SevenNet-0+D3(BJ) (machine-learned potential) run on Bi4SnSiO10 (Cm) finished: B0 = 61 GPa
r2SCAN+rVV10 run on rock salt GeTe (remark: with spin-orbit coupling) finished: energy above the convex hull of competing phases = 52 meV per atom
r2SCAN+rVV10 with HSE06 band edges run on Hg2MgSe3 (Imm2), v_Se center, defect at 4d (0, 0.16, 0.25), synthesis conditions under which it forms most readily (remark: further charges may be stable) finished: defect formation energy E^f for a mid-gap Fermi level = 0.98 eV
r2SCAN+rVV10 run on Ba2HfTe2S2 (I4/mmm), at 600 K finished: κL ∥ a (within one 100 nm grain) = 1.5 W/mK, lattice thermal conductivity along the b axis within a single 100 nm grain = 1.5 W/mK, grain-interior phonon thermal conductivity parallel to c at 100 nm grain size = 0.54 W/mK
r²SCAN run on Ru2CeCP (Cmcm) finished: B0 = 189 GPa
r2SCAN+rVV10 run on KI (Pm-3m) finished: K 3p electron count per atom (filled states) = 6.0, occupied K 3p band center relative to the valence band maximum = -13.17 eV, I 5p electron count per atom (filled states) = 5.7, occupied I 5p band center relative to the valence band maximum = -1.18 eV
PBEsol run on CaHe2SnF6 (Fm-3m) finished: formation energy per atom = -2.5 eV per atom
r²SCAN run on HoTeO3Cl (Pnma), temp. 300 K finished: wavenumber below which modes carry 50% of the heat in a polycrystal with 100 nm grains = 43 cm⁻¹, wavenumber below which modes carry 90% of the heat in a polycrystal with 100 nm grains = 182 cm⁻¹
r²SCAN run on pyrochlore Hf2Y2O7(331) slab finished: surface energy = 1.3 J/m^2
PBEsol run on InGaAl2N4 (C2/m) finished: lowest ω_opt(Γ) (< 0 if imaginary) = 141.8 cm⁻¹
r2SCAN+rVV10 run on Rb2AuCdO (P21/m) finished: free-carrier plasma frequency = 2.95 eV, rms Fermi velocity ⟨v_F²⟩^(1/2) = 6.86 ×10⁵ m/s, ρ0λ product = 44.2 ×10⁻¹⁶ Ω m², lowest free-carrier plasma energy = 0.75 eV, highest plasma frequency ωp in any direction = 4.99 eV, product of resistivity and electron mean free path along the most favourable axis = 17.0 ×10⁻¹⁶ Ω m²
HSE06 run on Sr2Li3C6O6N6F (P63/m) finished: calculated Eg (direct) = 5.46 eV, calculated band gap in the presence of spin-orbit coupling = 5.46 eV